Computed values

WIr/In2AsP(001) by r²SCAN → interfacial energy σ 1.13 J m-2
Pt3Sn/Si(111) by r²SCAN → interfacial energy σ -1.43 J m-2
Pt2Si/Si(111), with Ti segregated at the interface by r²SCAN → interfacial energy σ 0.14 J m-2
HfSi2/diamond(001) by r²SCAN → interfacial energy σ 3.21 J m-2
IrSn/4H-SiC(0001) by r²SCAN → interfacial energy σ 1.29 J m-2
TaSi2/diamond(001) by r²SCAN → interfacial energy σ 4.40 J m-2
Hf2Ga3 on AlGaN2(10-10) by r²SCAN → interfacial energy σ 0.96 J m-2
IrGa/Ge(001) by r²SCAN → interfacial energy σ 0.63 J m-2
Zn/In2AsP(001) by r²SCAN → interfacial energy σ 0.476 J m-2
La3Se4/Si(001) by r²SCAN → interfacial energy σ 0.95 J m-2
PdH/AlGaAs2(001) by r²SCAN → interfacial energy σ 0.22 J m-2
ScAl3 on CdZnTe2(110) by r²SCAN → interfacial energy σ 0.80 J m-2